{"compound": "Ta2FeCoIr2Zn2", "space_group": "P-4m2, no. 115", "method": "r2SCAN", "electrons per atom (filled shells, Ir 5d)": 8.1, "band centre from the Fermi level (filled shells, Ir 5d) [eV]": -3.48, "electrons per atom (filled shells, Zn 3d)": 9.9, "band centre from the Fermi level (filled shells, Zn 3d) [eV]": -7.26}
{"compound": "Ni4Zn3Ga2", "space_group": "C2/m, no. 12", "method": "r2SCAN", "electrons per atom (filled shells, Ni 3d)": 9.0, "band centre from the Fermi level (filled shells, Ni 3d) [eV]": -2.03, "electrons per atom (filled shells, Zn 3d)": 9.9, "band centre from the Fermi level (filled shells, Zn 3d) [eV]": -7.82, "electrons per atom (filled shells, Ga 4s)": 1.4, "band centre from the Fermi level (filled shells, Ga 4s) [eV]": -7.70}